* Hg$_{3}$AsS$_{4}$Br in P6$_{3}$mc: DFT (r2SCAN) Pugh's ductility index (B/G) 1.92, longitudinal acoustic velocity 2.66 km s⁻¹, transverse elastic wave velocity v$_{t}$ 1.48 km s⁻¹, average acoustic velocity 1.64 km s⁻¹, Debye temperature 165 K, minimum lattice contribution to the thermal conductivity 0.36 W m⁻¹ K⁻¹
* Y$_{2}$Ni$_{3}$IrAs$_{4}$ in P$\bar{4}$m2: DFT (r2SCAN) Fermi-level DOS including spin-orbit effects 0.44 per eV per atom
* ordered zinc-blende InGaAs$_{2}$, interstitial nickel (Ni$_{\mathrm{i}}$) diffusion, charge state +1, unpaired electrons: 1: DFT (r2SCAN) (remark: The search reached its limit of time before it had tried every likely hop, so a lower path is likelier than usual) barrier to migration along the (0 0 1) plane 0.41 eV, migration barrier ΔE$_{m}$ in all three dimensions (upper limit) 0.52 eV
* Bi$_{2}$WO$_{4}$(TeO$_{3}$)$_{2}$ in C2/c, oxygen interstitial (O$_{\mathrm{i}}$), under the most favorable growth conditions for the defect: r2SCAN+rVV10 with HSE06 band edges (remark: further charges may be stable) formation energy for E$_{F}$ in the middle of the band gap 1.34 eV
* AlB2-type CaSi2 in P6/mmm, at 5 GPa: DFT (PBEsol) min. optical phonon freq. at Γ (imag. as negative) 71.28 cm^-1
* MgGeB$_{2}$O$_{6}$ in C2/c: DFT (r2SCAN) effective electron mass at 9° to the a* axis 0.47 m0, electron effective mass along the b axis 0.55 m0, electron effective mass m$_{e}$* at 9° from c 0.69 m0
* ScTiCu in P$\bar{6}$2m: PET-OMat-S (machine-learned potential) ΔE$_{f}$ -0.07 eV/atom
* Ag2PS5 in Cm: r2SCAN+rVV10 (remark: metallic, and in good metals electrons carry most of the heat) Pugh's ductility index (B/G) 1.96, longitudinal acoustic velocity 3.12 km s⁻¹, transverse elastic wave velocity v$_{t}$ 1.72 km s⁻¹, average acoustic velocity 1.92 km s⁻¹, Debye temperature 204 K, minimum lattice contribution to the thermal conductivity 0.47 W m⁻¹ K⁻¹
* C$_{6}$H$_{4}$N$_{2}$Se in P2$_{1}$/c: r2SCAN+SOC spin-splitting energy ΔE (VB) 0.00 meV, valence-band spin-splitting constant 0.00 eV Å, CB spin splitting 0.00 meV, spin-splitting parameter α of the conduction band 0.00 eV Å
* Cd4ZnS5 in R3m: DFT (r2SCAN) (remark: signs depend on the cell's orientation) r33 (electronic contribution) -2.61 pm/V, r22 (electronic contribution) 1.54 pm/V, r51 (electronic contribution) 1.02 pm/V, r13 (electronic contribution) 1.04 pm/V
* SnNI in P4/nmm: r2SCAN+D3(BJ) ΔE$_{f}$ 0.14 eV/atom
* TiIrPt(10$\bar{1}$0) slab in P6$_{3}$/mmc, film thickness 11.3 Å: optB88-vdW work function 3.81 eV
* Lu$_{2}$NbVO$_{8}$ in I$\bar{4}$m2: DFT (PBEsol) CBM effective mass 1.36 m0
* C$_{16}$H$_{12}$Ag$_{2}$N$_{8}$ in P$\bar{1}$: r2SCAN+rVV10 and r2SCAN effective longitudinal optical phonon frequency 19 meV
* tetragonal Zr$_{5}$Te$_{4}$(110) on top of tetragonal PtS(110): r2SCAN+rVV10 (remark: this method failed a lab check: work of separation) W$_{sep}$ 1.72 J m-2
* Sn$_{2}$Se$_{7}$ in P$\bar{3}$1m, spin-restricted: r2SCAN+rVV10 ΔE$_{f}$ -0.23 eV/atom
* Cs$_{2}$NaMnBr$_{6}$ in P$\bar{3}$m1: r2SCAN+U+rVV10 Mn atomic magnetic moment μ(Mn) 4.20 μ_B, Br atomic magnetic moment μ(Br) -0.06 μ_B
* CaRhIO$_{6}$ in P$\bar{3}$1c: DFT (r2SCAN) average volume per atom 12.9 Å3/atom
* Zr2Fe2Ge2C in C2/m: r2SCAN+SOC Fe orbital magnetic moment (spin quantization axis along b) 0.047 μ_B
* rhombohedral Ga$_{7}$Te$_{10}$(01$\bar{1}$2) on top of tetragonal K$_{2}$PdCl$_{4}$(201): r2SCAN+rVV10 W$_{sep}$ 0.38 J m-2, shortest film–substrate distance 2.36 Å, interfacial dipole energy 0.56 eV
* Sr2ZnNpS5 in Cmc21: DFT (r2SCAN) electron effective mass m$_{e}$* along the a direction 4.3 m0
* Sc6Os6Ga16Sn in Fm-3m, interstitial He: DFT (r2SCAN) binding energy of an extra helium atom to the host lattice -0.61 eV, relaxation volume of one He interstitial 8.1 Å3, net cell magnetic moment change ΔM for one added He atom 0.00 μ_B
* TaN(11$\bar{2}$0) [P$\bar{6}$2m] on top of cubic RuAl(100): r2SCAN+rVV10 shortest film–substrate distance 2.06 Å
* NaLi2TaO4 in C2/m: SevenNet-l3i5 (machine-learned potential) (remark: doubtful: the cell and its end members may not have kept one structure) formation energy referenced to the C2/m phases of Li$_{3}$TaO$_{4}$ and Na$_{3}$TaO$_{4}$ 28.73 meV/atom